| compound | symmetry | functional | remark | result |
|---|---|---|---|---|
| Ir$_2$HfSc | I4/mmm | r²SCAN | metallic, and in good metals electrons carry most of the heat | electronic thermal conductivity at 300 K from the Wiedemann–Franz law (PBEsol) 62 W/(m K); B/G ratio 2.55; longitudinal sound velocity v$_L$ 4.56 km s⁻¹; shear sound velocity 2.31 km s⁻¹; average sound speed v$_{avg}$ 2.59 km s⁻¹; T$_D$ 300 K; minimum lattice thermal conductivity 0.77 W/(m K) |
| Sr$_2$N | R$\bar{3}$m | r2SCAN+rVV10 | metallic, and in good metals electrons carry most of the heat | Wiedemann–Franz estimate of the electron thermal conductivity in r2SCAN at 300 K 87 W/(m K); B/G ratio 2.51; longitudinal sound velocity v$_L$ 3.47 km s⁻¹; shear sound velocity 1.77 km s⁻¹; average sound speed v$_{avg}$ 1.98 km s⁻¹; T$_D$ 192 K; minimum lattice thermal conductivity 0.41 W/(m K) |